Simulation summary

* C12H16Cl2CuN4O4 (P21/c): r2SCAN+rVV10 shifted to the HSE06 gap n(589 nm) at 12° from c 1.52, n_b(589 nm) 1.79, refractive index at 589 nm in a direction 34° from the a axis 1.80
* GaWMoO₆ (Pc, monoclinic): r2SCAN+U shifted to the HSE06 gap refractive index at 589 nm nearly normal to the bc plane 2.62, n_b(589 nm) 2.67, n(589 nm) at 8° from c 2.79
* Mo₂O₂(PO₄)(P₂O₇) (Cc, monoclinic): r2SCAN+U shifted to the HSE06 gap refractive index at 589 nm nearly normal to the bc plane 1.83, n(589 nm) at 6° from c 1.83, n_b(589 nm) 1.91
* BaAg₂S₂ (Pnma, orthorhombic): r2SCAN shifted to the HSE06 gap refractive index for 589 nm light polarised parallel to the a-axis 2.93, n_b(589 nm) 2.65, index of refraction along c at a wavelength of 589 nm 3.05
* PbTi₂O₅ (Pmmn, orthorhombic): r2SCAN shifted to the HSE06 gap refractive index for 589 nm light polarised parallel to the a-axis 2.18, n_b(589 nm) 2.18, index of refraction along c at a wavelength of 589 nm 2.32
* PbUF₆ (Cmme, orthorhombic): r2SCAN+U shifted to the HSE06 gap refractive index for 589 nm light polarised parallel to the a-axis 1.67, n_b(589 nm) 1.68, index of refraction along c at a wavelength of 589 nm 1.67
* NdOsO₄ (Pna2₁, orthorhombic): r2SCAN shifted to the HSE06 gap refractive index for 589 nm light polarised parallel to the a-axis 3.04, n_b(589 nm) 3.68, index of refraction along c at a wavelength of 589 nm 3.30
* Ba₂GaAlTe₅ (Cmc2₁, orthorhombic): r2SCAN+rVV10 shifted to the HSE06 gap refractive index for 589 nm light polarised parallel to the a-axis 3.22, n_b(589 nm) 3.04, index of refraction along c at a wavelength of 589 nm 3.32
* (SCl₃)(AsF₆) (P2₁2₁2₁, orthorhombic): r2SCAN+rVV10 shifted to the HSE06 gap refractive index for 589 nm light polarised parallel to the a-axis 1.62, n_b(589 nm) 1.74, index of refraction along c at a wavelength of 589 nm 1.72
* NH₄CaBr₃ (P2₁, monoclinic): r2SCAN+rVV10 shifted to the HSE06 gap n(589 nm) at 51° from c 1.77, n_b(589 nm) 1.79, refractive index at 589 nm in a direction 35° from the a axis 1.79
* Pb3(XeF2)11(PF6)6 (C2/m): r2SCAN+rVV10 shifted to the HSE06 gap index of refraction at 589 nm almost perpendicular to the ab-plane 1.62, refractive index at 589 nm in a direction 3° from the a axis 1.67, n_b(589 nm) 1.69
* C12H17NO4 (C2/c): r2SCAN+rVV10 shifted to the HSE06 gap n(589 nm) at 22° from c 1.59, n_b(589 nm) 1.65, refractive index at 589 nm in a direction 64° from the a axis 1.78
* CaAgVO₄ (Pnma, orthorhombic): r2SCAN shifted to the HSE06 gap refractive index for 589 nm light polarised parallel to the a-axis 2.19, n_b(589 nm) 2.03, index of refraction along c at a wavelength of 589 nm 2.08
* KAuSe₅ (Ibam, orthorhombic): r2SCAN+rVV10 shifted to the HSE06 gap refractive index for 589 nm light polarised parallel to the a-axis 2.80, n_b(589 nm) 3.54, index of refraction along c at a wavelength of 589 nm 3.73
* Cs₂PbGeO₄ (Pmmn, orthorhombic): r2SCAN shifted to the HSE06 gap refractive index for 589 nm light polarised parallel to the a-axis 1.94, n_b(589 nm) 1.95, index of refraction along c at a wavelength of 589 nm 1.90
* Ba₃Lu₂O₆ (I4/mmm, tetragonal): r2SCAN shifted to the HSE06 gap ordinary refractive index at 589 nm 1.96, index of refraction along c at a wavelength of 589 nm 2.05